Simulation summary

| crystal | space group | method | result |
|---|---|---|---|
| hexagonal TaPt7 intermetallic | P-6m2 | r²SCAN | unit cell volume 124.0 Å³; number of atoms in the cell 8 |
| MgCd5Se3Te3 | Pm | SevenNet-0 (machine-learned potential) | unit cell volume 390.3 Å³; number of atoms in the cell 12; volume per atom 32.53 Å³ |
| filled skutterudite YRu4P12 | - | r²SCAN | unit cell volume 521.9 Å³; number of atoms in the cell 34 |
| tetragonal MgZnGe2As4 | I-4 | HISS | unit cell volume 373.2 Å³; number of atoms in the cell 16; volume per atom 23.33 Å³ |
| B2 YRh | Pm-3m | HSE06 | unit cell volume 39.65 Å³; number of atoms in the cell 2 |
| monoclinic Zr4Ni8AlGaSb2 | C2/m | r²SCAN+rVV10 | unit cell volume (32 atoms) 480.3 Å³ |
| monoclinic Pt3Se4Te2 | C2/m | rVV10 | unit cell volume 423.3 Å³; number of formula units Z 2 |
| tetragonal Cu2CaCl4 (copper calcium chloride) | P-42m | LDA | unit cell volume (Z = 1) 157.9 Å³ |
| monoclinic Tl3Y2USe6 (thallium yttrium uranium selenide) | C2/m | r²SCAN+rVV10 | unit cell volume (24 atoms) 699.1 Å³ |
| cubic MgZn3S4 (magnesium zinc sulfide) | P-43m | r²SCAN | unit cell volume 162.6 Å³; number of atoms in the cell 8; volume per atom 20.32 Å³ |
| C15 ScNi2 | - | PBE | unit cell volume 330.8 Å³; number of formula units Z 8 |
| LiNdCl4 | I41/a | r²SCAN+rVV10 | unit cell volume (24 atoms) 565.0 Å³ |
| orthorhombic MnFe4Pt3Ni4 intermetallic | Pmmm | MACE-MPA-0 (machine-learned potential) | unit cell volume 154.5 Å³; number of atoms in the cell 12 |
| triclinic Au6Cu3Ga2 intermetallic | P-1 | r²SCAN | unit cell volume 172.8 Å³; number of formula units Z 1; volume per atom 15.71 Å³ |
| monoclinic CaPbZnGa2GeO8 | Pc | r²SCAN | unit cell volume 384.2 Å³; number of formula units Z 2 |
| orthorhombic LaRe4Ge2 (lanthanum rhenium germanide) | Pnnm | PBEsol | unit cell volume (Z = 2) 237.4 Å³; volume per atom 16.96 Å³ |